## Sr2N (strontium subnitride) (#166)
r2SCAN+rVV10 results
elastic tensor component C11: 76.3 GPa
elastic tensor component C12: 23.1 GPa
elastic tensor component C13: 4.6 GPa
elastic tensor component C33: 48.3 GPa
elastic tensor component C44: 2.3 GPa
elastic tensor component C14: -1.0 GPa

## Ba1 La2 Te4 (#63)
r2SCAN+rVV10 results
elastic tensor component C44: 12.3 GPa
elastic tensor component C55: 15.8 GPa
elastic tensor component C66: 26.4 GPa

## Cu2 Ge1 S4 Sr1 (#5)
DFT (r2SCAN) results
elastic tensor component C44: 21.2 GPa
elastic tensor component C55: 11.4 GPa
elastic tensor component C66: 33.2 GPa
elastic tensor component C15: -0.5 GPa
elastic tensor component C25: -2.7 GPa
elastic tensor component C35: 2.3 GPa

## Ag2 Cd1 Ge1 S4 (#31)
DFT (r2SCAN) results
elastic tensor component C11: 77.2 GPa
elastic tensor component C12: 47.1 GPa
elastic tensor component C13: 40.3 GPa
elastic tensor component C22: 80.7 GPa
elastic tensor component C23: 49.6 GPa
elastic tensor component C33: 100 GPa